DFT results

[r²SCAN] S7Sc5 [P-1]: heat of formation = -2.2 eV atom⁻¹